Simulation summary

According to SevenNet-l3i5 (machine-learned potential), CaY₃ in P6₃/mmc, no. 194 has a volume of 34.4 Å³/atom.

At the DFT (r2SCAN) level, SrNi₂GaSi in P4/nmm, no. 129 shows a volume of 16.8 Å³/atom.